| formula | space group | method | result |
|---|---|---|---|
| KTl₂PrI₆ | R3 | r²SCAN+rVV10 | volume of the unit cell (hexagonal axes, 30 atoms) 1398 Å³; volume per atom 46.60 Å³ |
| InGaAlAs₃ | Imm2 | PBE | volume of the unit cell 306.4 Å³; number of atoms in the cell 12 |
| Cs₂AgRhCl₆ | Fm3̄m | r²SCAN+rVV10 | volume of the unit cell (40 atoms) 1028 Å³; volume per atom 25.70 Å³ |
| Ga₈Te₅Se₃ | Pm | rev-vdW-DF2 | volume of the unit cell 459.8 Å³; number of atoms in the cell 16 |
| Mn₃TiSb₂(PO₄)₆ | P1 | r²SCAN+U | volume of the unit cell 467.3 Å³; number of formula units Z 1; volume per atom 12.98 Å³ |
| Ba₂CoWO₆ | Fm3̄m | PET-OMat-S (machine-learned potential) | volume of the unit cell (Z = 4) 557.6 Å³ |
| BaCoS₂ | Pmmn | r2SCAN | volume of the unit cell (Z = 2) 182.9 Å³ |
| hexagonal WC | P-6m2 | PET-MAD-S 1.6 (machine-learned potential) | volume of the unit cell (2 atoms) 21.07 Å³ |
| VFeCo₂As₂ | Pmn2₁ | r2SCAN | volume of the unit cell (Z = 2) 153.7 Å³ |
| Rb3PO4 | Pmmn | r2SCAN | volume of the unit cell (Z = 2) 300.3 Å³; volume per atom 18.77 Å³ |
| NiAl | P3m1 | PET-OMat-S (machine-learned potential) | volume of the unit cell 76.65 Å³; number of formula units Z 3; volume per atom 12.78 Å³ |
| RhAl4Ge | I41/amd | r2SCAN | volume of the unit cell (24 atoms) 419.8 Å³ |
| Cd₄ZnSeTe₄ | I4̄m2 | r²SCAN+rVV10+SOC | volume of the unit cell 639.2 Å³; number of formula units Z 2 |
| BaCa₂SbN | P6₃/mmc | r2SCAN | volume of the unit cell (Z = 6) 780.0 Å³; volume per atom 26.00 Å³ |
| Mn₃Sn | P6₃/mmc | r²SCAN+D3 | volume of the unit cell 130.1 Å³; number of atoms in the cell 8 |
| HfZrCSb | P6̄m2 | r2SCAN | volume of the unit cell 141.5 Å³; number of atoms in the cell 8 |
| chalcopyrite MnGeAs₂ | - | PBE+U | volume of the unit cell 400.6 Å³; number of atoms in the cell 16 |
| Nb₆BiSb | Pm3̄ | PBE | volume of the unit cell 151.8 Å³; number of atoms in the cell 8 |
| Ge4PbC3 | P3m1 | r2SCAN | volume of the unit cell (8 atoms) 130.6 Å³; volume per atom 16.33 Å³ |
| Ru2O5 | C2/c | r²SCAN+rVV10 | volume of the unit cell (Z = 4) 292.6 Å³ |
| B2 ScPt | Pm-3m | PBE | volume of the unit cell 35.96 Å³; number of formula units Z 1 |
| KNaIn₂I₄ | P2/m | PET-OMAD-S (machine-learned potential) | volume of the unit cell 312.5 Å³; number of formula units Z 1 |
| SnGePt₂O₈ | Immm | PBEsol | volume of the unit cell 260.1 Å³; number of formula units Z 2 |
| Li₂In₂Sn₂Sb₃As | Fmm2 | SevenNet-l3i5 (machine-learned potential) | volume of the unit cell 1233 Å³; number of atoms in the cell 40; volume per atom 30.83 Å³ |
| TaNbTiSnS₈ | P1̄ | rev-vdW-DF2 | volume of the unit cell (Z = 1) 250.4 Å³ |
| Hg₂₆Pb₁₅Se₁₁ | P4/mmm | r2SCAN | volume of the unit cell (Z = 1) 1441 Å³ |
| CaSnCd₂O₄ | Pmm2 | r2SCAN | volume of the unit cell (Z = 1) 142.6 Å³ |
| chalcopyrite CuAlS₂ | I4̄2d | BEEF-vdW | volume of the unit cell (Z = 4) 305.1 Å³; volume per atom 19.07 Å³ |
| C₆H₁₁Cl₃O₂ | P2₁/c | rVV10 | volume of the unit cell 873.4 Å³; number of atoms in the cell 88; volume per atom 9.925 Å³ |
| Mo6AgS8 | R-3 | PBE | volume of the unit cell (hexagonal axes) 832.0 Å³; number of atoms in the cell 45; volume per atom 18.49 Å³ |
| Cr2Ni2AgAu3 | Fmmm | r²SCAN+rVV10 | volume of the unit cell (Z = 4) 472.8 Å³ |
| rhombohedral double perovskite Ba₂BiTaO₆ | - | PBE | volume of the unit cell (hexagonal axes, Z = 3) 483.6 Å³ |